First-principles data

LaAg2Cl5 in C2/c, monoclinic by r2SCAN+rVV10 => cell volume V 851.8 Å³, number of atoms in the cell 32
Zn6STe5 in Cm, monoclinic by PET-OMat-S (machine-learned potential) => cell volume V 669.6 Å³, number of atoms in the cell 24
Si2CGe in Pmn21, orthorhombic by GFN1-xTB (tight binding) => cell volume V (Z = 2) 129.2 Å³, volume per atom 16.16 Å³
NiPd5Ga2 in Pbam, orthorhombic by r²SCAN => cell volume V 226.9 Å³, number of atoms in the cell 16
Sc3Te2Se2 in C2/m, monoclinic by r²SCAN => cell volume V 356.4 Å³, number of atoms in the cell 14
face-centered cubic La by LDA => cell volume V 129.6 Å³, number of atoms in the cell 4, volume per atom 32.41 Å³
Cu2In2Se3S in C2, monoclinic by HSE06+D3 => cell volume V 366.6 Å³, number of atoms in the cell 16, volume per atom 22.91 Å³
Mo4Te3 in R-3m, rhombohedral by LDA => cell volume V (hexagonal axes, Z = 3) 404.3 Å³
KTi2F7 in Cmmm, orthorhombic by PET-OMat-S (machine-learned potential) => cell volume V (Z = 2) 272.0 Å³
MoTeO4 in Cmmm, orthorhombic by GGA-PBEsol => cell volume V (Z = 2) 152.2 Å³
SrCaAg3In in Cm, monoclinic by PET-OMat-S (machine-learned potential) => cell volume V 312.8 Å³, number of atoms in the cell 12, volume per atom 26.06 Å³
Bi2LuO4F in C2/m, monoclinic by BEEF-vdW => cell volume V (16 atoms) 242.2 Å³
SrHgO2 in R-3m, rhombohedral by r²SCAN => cell volume V (hexagonal axes) 242.5 Å³, number of formula units Z 3, volume per atom 20.21 Å³
PdIn3Bi3 in I4mm, tetragonal by r²SCAN => cell volume V 371.2 Å³, number of formula units Z 2
Zn5O2(AsO4)2 in P-1, triclinic by r2SCAN+U+rVV10 => cell volume V 188.4 Å³, number of formula units Z 1
12R-Ba4PrMn3O12 by r²SCAN => cell volume V (hexagonal axes) 862.8 Å³, number of atoms in the cell 60, volume per atom 14.38 Å³